At the HSEsol level, Be2SrP2 (#139) shows a calculated least direct gap of 1.37 eV and a density of 3.40 g/cm³. At the DFT (r2SCAN) level, Ag3Na2SbO8 (#148) shows a calculated least direct gap of 1.26 eV. At the hybrid DFT (HSE06) level, Ag2CsI3 (#115) shows a calculated least direct gap of 3.07 eV. According to hybrid DFT (HSE06), GeTe (#26) has a calculated least direct gap of 0.81 eV. According to hybrid DFT (HSE06), ZnBe2S3 (Cc) has a calculated least direct gap of 4.36 eV. At the hybrid DFT (HSE06) level, Cs2S (Pnma) shows a calculated least direct gap of 3.30 eV. At the hybrid DFT (HSE06) level, Li3PS4 (P-43m) shows a calculated least direct gap of 4.29 eV. According to hybrid DFT (HSE06), Mg3Er2Sb4 (#164) (remark: 4f levels left out) has a calculated least direct gap of 0.49 eV. At the rev-vdW-DF2 level, rock-salt RbI (#225) shows a calculated least direct gap of 3.72 eV. Experiment gives it a band gap of 6.1 eV (rocksalt). At the r²SCAN+rVV10 level, ReTl2F6 (#225) shows a calculated least direct gap of 2.66 eV. According to hybrid DFT (HSE06), Dion–Jacobson Ta2NdRbO7 (#123) (remark: 4f levels left out) has a calculated least direct gap of 4.03 eV. According to DFT (r2SCAN), Ag3Rb2P2 (#156) has a calculated least direct gap of 0.85 eV. At the DFT (r2SCAN) level, ordered K0.5Na0.5BaF3 (#11) shows a calculated least direct gap of 6.46 eV. According to hybrid DFT (HSE06), SrO2 (#194) has a calculated least direct gap of 4.89 eV. According to hybrid DFT (HSE06), ZrRbAsS (#160) has a calculated least direct gap of 1.67 eV and a density of 4.54 g/cm³. According to DFT (r2SCAN), SnMgSrS4 (#82) has a calculated least direct gap of 3.07 eV.